First-principles data

DFT (PBEsol) gives Sr<sub>5</sub>Nb<sub>5</sub>O<sub>17</sub> (Immm) a unit cell volume of 738.7 Å³ and a number of atoms in the cell of 54.
DFT-LDA gives 2H-tungsten ditelluride a unit cell volume of 146.3 Å³, a number of atoms in the cell of 6 and a volume per atom of 24.38 Å³.
EAM (force field) gives CoCu (P-3m1) a unit cell volume of 46.09 Å³, a number of atoms in the cell of 4 and a volume per atom of 11.52 Å³.
DFT (PBEsol) gives CdPtF<sub>6</sub> (R-3) a cell volume (hexagonal axes, 24 atoms) of 330.6 Å³ and a volume per atom of 13.77 Å³.
r2SCAN+rVV10 predicts that orthorhombic Sr<sub>2</sub>ScGaO<sub>5</sub> has a unit cell volume (Z = 4) of 505.8 Å³.
DFT (r2SCAN) predicts that bcc barium has a unit cell volume of 129.8 Å³, a number of atoms in the cell of 2 and a volume per atom of 64.92 Å³.
hybrid DFT (HSE06) predicts that Mg3ZnCd (Cm) has a volume of the conventional unit cell of 213.5 Å³ and a number of atoms in the cell of 10.
PET-MAD-S 1.6 (machine-learned potential) predicts that Ag<sub>5</sub>In (P-6m2) has a cell volume (Z = 1) of 110.4 Å³ and a volume per atom of 18.40 Å³.
PET-OMat-S (machine-learned potential) gives TiCrB4 (P6/mmm) a unit-cell volume of 96.80 Å³ and a number of formula units Z of 2.
r2SCAN+rVV10 predicts that C<sub>10</sub>H<sub>13</sub>NO<sub>4</sub> (P-1) has a volume of the conventional unit cell of 482.2 Å³, a number of atoms in the cell of 56 and a volume per atom of 8.610 Å³.
rev-vdW-DF2 gives 3R-WS2 (R3m) a unit cell volume (hexagonal axes, Z = 3) of 161.8 Å³ and a volume per atom of 17.98 Å³.
DFT (PBEsol) gives NbV<sub>3</sub>W<sub>2</sub> (P3m1) a volume of the conventional unit cell (Z = 1) of 87.68 Å³ and a volume per atom of 14.61 Å³.
DFT (r2SCAN) predicts that SrInRuO<sub>5</sub> (C2/c) has a cell volume V (Z = 8) of 939.5 Å³ and a volume per atom of 14.68 Å³.
HISS gives Rb5AuO2Te (P4/mmm) a conventional cell volume (9 atoms) of 303.3 Å³.
DFT (r2SCAN) gives AuPd2Sn2 (Pmma) a cell volume V (10 atoms) of 191.1 Å³.
DFT (PBEsol) gives Rb<sub>2</sub>TlNO<sub>4</sub> (Imm2) a volume of the unit cell of 277.1 Å³, a number of atoms in the cell of 16 and a volume per atom of 17.32 Å³.